First-principles data

Ta3WCo2 in Fmm2 | HSE06 | conventional cell volume: 356.7 Å³ | number of formula units Z: 4
Pd2IrNiGe2 in P-6m2 | MACE-MPA-0 (machine-learned potential) | conventional cell volume: 85.95 Å³ | number of atoms in the cell: 6 | volume per atom: 14.33 Å³
In3GaSe4 in #8 | SevenNet-0+D3(BJ) (machine-learned potential) | unit-cell volume: 456.9 Å³ | number of formula units Z: 2
Ca3SiSe in #156 | vdW-DF-cx | conventional cell volume (Z = 1): 140.0 Å³
CoPtNiSi3 in #160 | PBEsol | unit cell volume (hexagonal axes): 241.2 Å³ | number of atoms in the cell: 18 | volume per atom: 13.40 Å³
BiScS3 in Pnma | r2SCAN | conventional cell volume (20 atoms): 450.6 Å³
Sr2Cu4Ge3Si in #115 | r2SCAN | cell volume V (10 atoms): 180.8 Å³
SnGeBi4Te8 in #2 | rVV10 | unit cell volume: 487.0 Å³ | number of atoms in the cell: 14
Ti3NbMn6Al2 in P3m1 | r2SCAN | cell volume (Z = 1): 175.4 Å³
BaMgAl2Ga in #22 | HSE06 | unit cell volume (20 atoms): 494.6 Å³
Sr2PtSO6 in C2/m | PBE | volume of the unit cell: 294.6 Å³ | number of formula units Z: 2 | volume per atom: 14.73 Å³
CTe2 (carbon ditelluride) in #205 | vdW-DF2 | cell volume (Z = 4): 496.1 Å³